[r²SCAN] C1 N2 O1 Sc4 (I4/mmm): energy above the ground-state hull = 5 meV/atom, cohesive energy of the solid = 6.68 eV/atom, DOS at EF = 0.014 per eV per atom, unrenormalized Sommerfeld coefficient γ0 = 0.24 mJ/(mol K²), theoretical density = 4.21 g/cm3
[r²SCAN] Zr3Rh9Sn3Si2 (P-62m): energy above the ground-state hull = 20 meV/atom, cohesive energy of the solid = 5.85 eV/atom, DOS at EF = 0.41 per eV per atom, unrenormalized Sommerfeld coefficient γ0 = 16.5 mJ/(mol K²), theoretical density = 9.71 g/cm3, E_form (SOC) = -0.840 eV/atom